Cd0.938Rh0.062Se (P6_3mc), configurationally random alloy; r²SCAN+rVV10; mixing energy: 40.0 meV/atom; interaction parameter: 1.366 eV per shared site; net spin moment: 0.06 μB/atom; density: 5.65 g/cm³; volume above Vegard's law: 0.7 %